{"formula": "NbNi2Pd", "sg": "Pmmn, #59", "xc": "r2SCAN", "unit-cell volume [Å³]": 105.4, "number of atoms in the cell": 8}
{"formula": "CrTi2HfN4", "sg": "R3m, #160", "xc": "r2SCAN", "unit-cell volume (hexagonal axes, Z = 3) [Å³]": 238.1, "volume per atom [Å³]": 9.919}
{"formula": "Fe2CrGe", "sg": "F-43m", "xc": "r2SCAN", "unit-cell volume [Å³]": 200.2, "number of formula units Z": 4}
{"formula": "TaSn3S2Se6", "sg": "P3m1, #156", "xc": "r2SCAN+D3(BJ)", "unit-cell volume (12 atoms) [Å³]": 293.4, "volume per atom [Å³]": 24.45}
{"formula": "ThAsO", "sg": "P4/nmm, #129", "xc": "PBE", "unit-cell volume [Å³]": 115.6, "number of formula units Z": 2}
{"formula": "YAlSi", "sg": "Cmcm, #63", "xc": "r2SCAN+rVV10", "unit-cell volume (12 atoms) [Å³]": 233.5}
{"formula": "HfTaCSb", "sg": "P6_3mc, #186", "xc": "AM05", "unit-cell volume (Z = 2) [Å³]": 129.4}
{"formula": "Hf6ZnSb2", "sg": "P-62m", "xc": "r2SCAN", "unit-cell volume (Z = 1) [Å³]": 188.5}
{"formula": "NaReF6", "sg": "Fm-3m, #225", "xc": "r2SCAN", "unit-cell volume (32 atoms) [Å³]": 568.4}
{"formula": "CsScIn4Te8", "sg": "C2/m, #12", "xc": "r2SCAN+rVV10", "unit-cell volume [Å³]": 972.7, "number of formula units Z": 2}
{"formula": "SiGe9", "sg": "I-4m2", "xc": "Tersoff (force field)", "unit-cell volume [Å³]": 446.9, "number of formula units Z": 2, "volume per atom [Å³]": 22.35}
{"formula": "Na2HgPb", "sg": "Cmcm, #63", "xc": "r2SCAN", "unit-cell volume (Z = 4) [Å³]": 460.5}
{"formula": "In5N2Sb3", "sg": "Imm2, #44", "xc": "PET-OMAD-S (machine-learned potential)", "unit-cell volume [Å³]": 504.1, "number of atoms in the cell": 20}
{"formula": "ZrGe2N4", "sg": "P2_1/m, #11", "xc": "r2SCAN", "unit-cell volume [Å³]": 546.0, "number of atoms in the cell": 42, "volume per atom [Å³]": 13.00}
{"formula": "Na2Ca3Br6Cl2", "sg": "R-3m", "xc": "r2SCAN+rVV10", "unit-cell volume (hexagonal axes, Z = 3) [Å³]": 1231}
{"formula": "DyMoO4", "sg": "I4_1/amd, #141", "xc": "MACE-MPA-0 (machine-learned potential)", "unit-cell volume [Å³]": 358.0, "number of formula units Z": 4, "volume per atom [Å³]": 14.92}